r2SCAN+rVV10 gives the Bi2Te2Se/antimonene vdW heterojunction (remark: unreliable, as it has next to no gap) an interlayer binding energy of 13.09 meV Å⁻² and an interlayer distance of 3.643 Å.